Computed values

cubic strontium difluoride / PET-MAD-S 1.6 (machine-learned potential) / conventional cell volume (Z = 4) 194.6 Å³ / volume per atom 16.21 Å³
F4 Lu1 Rb1 [Cmcm] / DFT (r2SCAN) / conventional cell volume (Z = 4) 470.4 Å³